PBEsol Born-Oppenheimer dynamics with relativistic knock-on kinematics gives the Tl PKA in GaAs (ε = −0.25%) an electron threshold energy for knock-on displacement of 505 keV.